{"compound": "Nb4AuC2As", "space_group": "P-6m2", "method": "DFT (r2SCAN)", "arsenic 4s occupation number per atom": 1.5, "occupied As 4s band center relative to the Fermi level [eV]": -11.89, "arsenic 4p occupation number per atom": 3.6, "occupied As 4p band center relative to the Fermi level [eV]": -3.98}
{"compound": "Ca₇LiGe₃H₃", "space_group": "Pnma", "method": "DFT (r2SCAN)", "germanium 4s occupation number per atom": 1.7, "barycentre of the filled part of the Ge 4s band referenced to the valence band edge Ev [eV]": -7.28, "germanium 4p occupation number per atom": 4.5, "barycentre of the filled part of the Ge 4p band referenced to the valence band edge Ev [eV]": -0.94, "hydrogen 1s occupation number per atom": 1.6, "barycentre of the filled part of the H 1s band referenced to the valence band edge Ev [eV]": -4.36}